[r²SCAN+rVV10] monoclinic In2Ga7Te9 (C2/m): conventional cell volume (Z = 4) = 2487 Å³
[BEEF-vdW] FeB-type hafnium monoboride: conventional cell volume = 103.8 Å³, number of atoms in the cell = 8